According to DFT (r2SCAN), GaRhLaCa (Amm2, #38) has a magnitude of C$_Q$(Ga) of 17.4 MHz and a highest Ga NQR frequency of 9.36 MHz.

According to DFT (r2SCAN), InNiLa$_4$ (P2$_1$/m, #11) has a magnitude of C$_Q$(In) of 42.6 MHz and a highest In NQR frequency of 6.91 MHz.

According to r2SCAN+rVV10, GaNaK$_2$Br$_4$ (P2/m, #10) has a magnitude of C$_Q$(Ga) of 1.60 MHz and a highest Ga NQR frequency of 0.872 MHz.

According to DFT (r2SCAN), YScNi2Ga2 (P-3m1) has a magnitude of C$_Q$(Ga) of 49.1 MHz and a highest Ga NQR frequency of 24.5 MHz.

According to DFT (r2SCAN), IrCaAs (I4$_1$md, #109) has a magnitude of C$_Q$(As) of 44.6 MHz and a highest As NQR frequency of 24.0 MHz.

According to r2SCAN+rVV10, KSbS$_2$ (P2/c, #13) has a magnitude of C$_Q$(Sb) of 350 MHz and a highest Sb NQR frequency of 97.0 MHz.

At the DFT (r2SCAN) level, HfMnCu$_2$S$_4$ (I$\bar{4}$2m, #121) shows a magnitude of C$_Q$(Mn) of 6.53 MHz, a highest Mn NQR frequency of 1.96 MHz, a principal EFG component V$_{zz}$ at the Hf site of 0.102 ×10²¹ V/m², a (V$_{xx}$ − V$_{yy}$)/V$_{zz}$ at the Hf site of 0.09, a magnitude of C$_Q$(Hf) of 8.32 MHz and a highest Hf NQR frequency of 1.78 MHz.

At the DFT (r2SCAN) level, Ca2LaGa6 (P6/mmm) shows a magnitude of C$_Q$(Ga) of 12.1 MHz and a highest Ga NQR frequency of 6.88 MHz.